Calculated properties

crystal & space group & case & functional & remark & result \\
\hline
Ca4SiBr4 & C2/m, monoclinic & - & r²SCAN+rVV10 & - & energy above hull 0.0 meV/atom; cohesive energy 3.91 eV/atom; density 3.12 g/cm³ \\
amorphous Al65La35 oxide & - & - & r²SCAN+rVV10 & a learned potential made the glass; this method failed its lab check; its conductivities tend to be low & Allen-Feldman thermal conductivity (100 K) 0.417 W/(m K); Allen-Feldman thermal conductivity (150 K) 0.605 W/(m K); Allen-Feldman thermal conductivity (200 K) 0.744 W/(m K); Allen-Feldman thermal conductivity (250 K) 0.844 W/(m K); Allen-Feldman thermal conductivity (400 K) 1.01 W/(m K); Allen-Feldman thermal conductivity (500 K) 1.06 W/(m K) \\
RbBS3 & P21/c & P on S's site, site 4e at 0.43 0.68 0.67 & r²SCAN with HSE06 band edges & - & zero phonon line (electron capture at charge 0) 2.17 eV; relaxation energy (electron capture at charge 0) 1.25 eV; mean phonon energy (electron capture at charge 0) 26 meV; lower bound on the Huang Rhys factor (electron capture at charge 0) 49.0; classical barrier to nonradiative capture (electron capture at charge 0) 0.17 eV; emission peak if radiative (electron capture at charge 0) 0.92 eV \\
TiNiGe & Pnma, orthorhombic & +1% uniaxial strain along [010] & DFT-HSE06 & doubtful: the k-points may have missed a band edge, or a crossing of bands & calculated band gap 0.1 eV \\